DFT results

LaTeI (space group Pmmn) by DFT-HSE06 → computed minimum direct energy gap 2.58 eV, computed band gap including spin-orbit coupling 2.31 eV, computed minimum vertical band gap in the presence of SOC 2.31 eV
Mo4ZnAlC2 (space group P-6m2) by DFT-r2SCAN → mean net atomic charge of Mo from Bader analysis 0.61 e, mean net atomic charge of Zn from Bader analysis -0.17 e, mean net atomic charge of Al from Bader analysis 0.65 e, mean net atomic charge of C from Bader analysis -1.46 e
LaCuIn3 (space group I4mm) by DFT-PBEsol → lowest ω_opt(Γ) (< 0 if imaginary) 48.80 cm⁻¹, phonon contribution to the basal-plane electrical resistivity at 300 K 17.95 micro-ohm cm, e-ph resistivity at 300 K (I ∥ c) 35.16 micro-ohm cm, dimensionless electron–phonon coupling λel-ph 0.348, electronic mean free path at T = 300 K 10.24 nm
Cu3Au4Ga (space group Cmmm) by DFT-r2SCAN → absorption cross section per particle volume (C_abs/V) for a small sphere immersed in water, 400 to 700 nm 20 μm²/μm³, absorption cross section per particle volume (C_abs/V) for a small sphere immersed in water, 700 to 1350 nm 2.9 μm²/μm³
Ba3Co(CN)3 (space group P6_3/m) by Boltzmann equation in r²SCAN → fraction of the phonon thermal conductivity carried by interband tunneling at 300 K (r2SCAN BTE) 5.77 %, κL,max/κL,min at 300 K (r2SCAN, BTE) 2.01, κ_lat along the lowest-conductivity axis (T = 300 K, BTE, r²SCAN) 2.08 W m-1 K-1, r2SCAN Boltzmann-equation mean phonon linewidth relative to frequency at 300 K 3.01 %, r²SCAN-calculated mean κph at 300 K 2.78 W m-1 K-1
WHf3Se8 (space group P-6m2) by DFT (LDA) → computed band-gap energy 0.00 eV
UPb3 (space group Pm-3m) by DFT-r2SCAN → interband ε2 at 0.5 eV 114, interband ε2 at 0.75 eV 65, interband ε2 at 1 eV 52, interband ε2 at 1.25 eV 36, interband ε2 at 1.5 eV 33, interband ε2 at 2 eV 23
ordered HgGa0.5Al0.5Cl2 (space group Cm) by DFT-PBEsol → volumetric mass density 4.766 g/cm3, average nearest-neighbor distance 2.432 Å, a-axis lattice constant 5.922 Å, unit-cell parameter c 6.056 Å, β (conventional cell) 98.31 °, mean Ga-site bond distance (CN = 8) 3.075 Å
GaRhF6 (space group C2/m) by r²SCAN+rVV10 → 2p orbital population per F atom (occupied states) 5.5, occupied F 2p band center relative to the valence band maximum -4.41 eV
ordered RuAs1.5P0.5 (space group Pm), mobile electrons by HSE06 + spin-orbit coupling → Seebeck coefficient S at T = 900 K and doping concentration 1e+18 cm⁻³ -330 uV/K, Seebeck coefficient S at T = 900 K and doping concentration 1e+19 cm⁻³ -452 uV/K, Seebeck coefficient S at T = 900 K and doping concentration 1e+20 cm⁻³ -264 uV/K, Seebeck coefficient S at T = 900 K and doping concentration 1e+21 cm⁻³ -113 uV/K
RbTbO2 (space group R-3m) by HSE06 under pressure (with r²SCAN+rVV10's cells and pressures) (remark: 4f levels left out) → change in the lowest direct HSE06 energy gap per unit volumetric strain -0.07 eV
Mg4PdSn2 (space group Cmmm) by DFT-r2SCAN → absorption cross section per particle volume (C_abs/V) for a small sphere immersed in water, 400 to 700 nm 14 μm²/μm³, absorption cross section per particle volume (C_abs/V) for a small sphere immersed in water, 700 to 1350 nm 6.4 μm²/μm³
Si0.61Mg0.39O1.05N0.37 glass by r²SCAN+rVV10 (remark: a learned potential made the glass) → gravimetric density 2.805 g/cm3, E-modulus 120.987 GPa, mean cationic coordination number ⟨CN⟩ 4.328, average bond distance 1.839 Å, formation energy per atom -2.453 eV atom⁻¹
Ba3PtAs4 (space group Immm) by r²SCAN+rVV10 → reflectance at 450 nm 37 %, reflectance at 550 nm 36 %, reflectance at 633 nm 33 %, reflectance at 650 nm 34 %
WMoSe3S (space group P-6m2) by DFT-HSE06 → computed band-gap energy 1.00 eV
Ba2PdAu (space group Fm-3m) by DFT-r2SCAN → absorption cross section per particle volume (C_abs/V) for a small sphere immersed in water, 400 to 700 nm 17 μm²/μm³, absorption cross section per particle volume (C_abs/V) for a small sphere immersed in water, 700 to 1350 nm 11 μm²/μm³